Formula & Space group & System & Functional & Remark & Result \\
\hline
MoRu3Ni2 & Amm2, No. 38 & - & PBEsol & - & E_f 0.0 eV/atom \\
β-MgPd3 & - & - & r2SCAN & - & bulk modulus B 143 GPa \\
La5Cu2In & I4/mcm & - & r2SCAN & - & E_f -0.2 eV/atom \\
Ba6PtS5 & C2/m & holes & r²SCAN+SOC & The holes are so heavy that they may hop rather than move in bands, which the calculation assumes & S (900 K, doping 1e+18 cm⁻³) 823 uV/K; S (900 K, doping 1e+19 cm⁻³) 625 uV/K; S (900 K, doping 1e+20 cm⁻³) 426 uV/K; S (900 K, doping 1e+21 cm⁻³) 227 uV/K \\